First-principles data

Tl2Hg2PdCl8 (C2/m) | r2SCAN+rVV10 | unit cell volume (26 atoms) 678.6 Å³
Ge$_{3}$Si$_{5}$ (Pm) | DFT-r2SCAN | unit cell volume (8 atoms) 168.0 Å³